DFT results

According to HSE06 hybrid DFT, langasite-type Ca3Ga3NbSi2O14 has a calculated least direct gap of 5.43 eV and a calculated band gap with spin-orbit coupling of 5.33 eV.
At the r2SCAN meta-GGA level, Cs2EuP4O12 [I-4] shows a calculated least direct gap of 1.04 eV.